Simulation summary

DFT (PBEsol) predicts that Rh$_2$In$_3$ (#164) (-2.4% uniaxial strain along [0001]) has a calculated E$_{gap}$ of 0.0 eV.
r2SCAN+rVV10 shifted to the HSE06 gap gives Na2CaPuSe4 (P2/m) a calculated absorption onset energy minus bandgap of 0.09 eV, a direct-transition absorption onset at α = 10 × 10⁴ cm⁻¹ of 1.95 eV, a direct absorption coefficient at 589 nm of 15 per μm and a theoretical maximum power conversion efficiency of a 0.5 μm thick solar cell from direct absorption of 28.8 %.